crystal, space group, system, theory, "share of the lattice thermal conductivity that is tunnelling between modes at 300 K by the Boltzmann equation in a learned potential, with one element's mass changed [%]", "share of the heat-carrying phonons' scattering that is by four-phonon collisions at 300 K by the Boltzmann equation in a learned potential, with one element's mass changed [%]", "free path beyond which half of the heat is carried at 300 K by the Boltzmann equation in a learned potential, with one element's mass changed [nm]", "lattice thermal conductivity along a at 300 K by the Boltzmann equation in a learned potential, with one element's mass changed [W/(m K)]", "lattice thermal conductivity along b at 300 K by the Boltzmann equation in a learned potential, with one element's mass changed [W/(m K)]", "lattice thermal conductivity along c at 300 K by the Boltzmann equation in a learned potential, with one element's mass changed [W/(m K)]"
lithium gallium telluride, I4̄2d, "temperature: 300, mass of: Li, mass: 107.9", "Boltzmann equation in PET-MAD, on a structure that the potential relaxed and DFT didn't, with Li's mass set to 107.9", 2.85, 13.2, 73.8, 2.49, 2.49, 2.91
Ba5 Ge2 O15 W2, P3̄m1, "temperature: 300, mass of: Ge, mass: 178.5", "Boltzmann equation in PET-MAD, on a structure that the potential relaxed and DFT didn't, with Ge's mass set to 178.5", 29.91, 9.4, 8.2, 2.57, 2.57, 1.20